Calculations on ordered AlSb$_{0.125}$As$_{0.875}$ [No. 216] (300 K) with DFT (r2SCAN) yield a lattice thermal conductivity of 57 W/(m K), an isotopically pure lattice thermal conductivity of 58 W/(m K), a lattice thermal conductivity in 100 nm grains of 16 W/(m K), a lattice thermal diffusivity of 37 mm²/s, an isochoric heat capacity of 1.55 MJ/(m³ K) and a heat capacity weighted anharmonic linewidth percent of frequency of 0.29.
With GW (G₀W₀@HSE06), we obtain for AlGaS$_2$Se [No. 8] (+1.2% strain applied along the [010] axis) a calculated band gap of 3.6 eV.
With r2SCAN+U, we obtain for Al$_2$Mn$_3$Ge$_3$O$_{12}$ [No. 230] a bulk modulus of 158 GPa.
With hybrid DFT (HSE06), we obtain for the (11$\bar{2}$0) surface plane of NiPdF$_6$ [No. 148] (9.8 Å thick) a calculated band gap of 2.9 eV.
With r2SCAN+U, we obtain for KCuAsO4 [I-4] an energy above hull of 73 meV/atom and a density of 3.58 g/cm³.
Calculations on TiNpCsS$_4$ [No. 2] with r2SCAN+rVV10 shifted to the HSE06 gap yield a calculated onset above band gap of 0.02 eV, an onset of direct absorption at 10 per μm of 2.63 eV, a direct absorption at 589 nm of 0.00 per μm and an efficiency of an ideal solar cell 0.5 μm thick by direct absorption of 12.9 %.
With r2SCAN+rVV10, we obtain for InYSe$_3$ [No. 160] an energy above hull of 26 meV/atom, a cohesive energy of 4.43 eV/atom and a density of 5.12 g/cm³.
Calculations on BaCaMg4Sb4 [Cmmm] (1 + 1 superlattice) with DFT (r2SCAN) yield a density of 4.268 g/cm³, a mean distance to the nearest neighbour of 3.033 Å, a lattice constant a of 6.364 Å, a lattice constant b of 14.67 Å, a lattice constant c of 6.348 Å and a mean distance from Ba to its 8 nearest neighbours of 3.695 Å.